First-principles data

r2SCAN+rVV10 gives KCeCl5 (C2/c) a bulk over shear modulus of 1.72, a longitudinal sound speed of 2.66 km/s, a transverse sound speed of 1.52 km/s, a mean sound speed of 1.69 km/s, a Debye temperature of 161 K and a minimum lattice thermal conductivity of 0.33 W/(m K).